Cs4SrSn3Se9 in R3
functional: r2SCAN and r2SCAN+rVV10
maximum Pockels coefficient r_max: 7.38 pm/V
maximum electro-optic figure of merit n³r: 80.3 pm/V
largest n³r divided by the dielectric constant along the field: 8.93 pm/V

Ba₃As₂P in P-62m
functional: r2SCAN and r2SCAN+rVV10
maximum Pockels coefficient r_max: 0.01 pm/V
maximum electro-optic figure of merit n³r: 0.19 pm/V
largest n³r divided by the dielectric constant along the field: 0.02 pm/V